Simulation summary

Crystal & Method & Result \\
\hline
Ni$_3$Sn$_4$(001)/MgI$_2$(0001) interface & r²SCAN+rVV10 & minimum distance across the interface d$_{min}$ 3.05 angstrom; interface dipole barrier 0.59 eV \\
α-W(110)/MgAl$_2$O$_4$(110) interface & r²SCAN+rVV10 & minimum distance across the interface d$_{min}$ 2.19 angstrom; interface dipole barrier 0.997 eV \\
ScSi(111)/In$_4$Sn$_3$O$_{12}$(01-1) interface & r²SCAN+rVV10 & minimum distance across the interface d$_{min}$ 1.75 angstrom; interface dipole barrier -0.42 eV \\
Fm-3m YP(100) on Pnma SrSnO3(010) & r²SCAN+rVV10 & minimum distance across the interface d$_{min}$ 2.37 angstrom; interface dipole barrier 0.694 eV \\
P41212 Ti5Si4(001) on Fm-3m Rb2S(111) & r²SCAN+rVV10 & minimum distance across the interface d$_{min}$ 2.45 angstrom; interface dipole barrier 2.84 eV \\
ZrAl$_3$(001)/CaSe(100) interface & r²SCAN+rVV10 & minimum distance across the interface d$_{min}$ 2.81 angstrom; interface dipole barrier 1.07 eV \\
I4/mmm Pt2Si(112) on R-3m Bi2Se3(0001) & r²SCAN+rVV10 & minimum distance across the interface d$_{min}$ 2.68 angstrom; interface dipole barrier 0.396 eV \\
Sb$_2$Te(0001)/Ga$_2$AsP(100) [zincblende (110)] interface, lattice match 2 & r²SCAN+rVV10 & minimum distance across the interface d$_{min}$ 2.82 angstrom; interface dipole barrier -0.380 eV \\
SiO$_2$(100) [I-42d]/Ba$_3$MgNb$_2$O$_9$(11-20) interface & r²SCAN+rVV10 & minimum distance across the interface d$_{min}$ 1.62 angstrom \\
MnAs(10-10)/PtO$_2$(010) interface & r²SCAN+rVV10 & minimum distance across the interface d$_{min}$ 1.89 angstrom; interface dipole barrier -2.38 eV \\
TiSi$_2$(010) [Cmcm]/ScAl$_3$N$_4$(010) [wurtzite (11-20)] interface & r²SCAN+rVV10 & minimum distance across the interface d$_{min}$ 1.81 angstrom \\
Fm-3m Pd(111) on I41md NbAs(001), fit 2 & r²SCAN+rVV10 & minimum distance across the interface d$_{min}$ 2.53 angstrom \\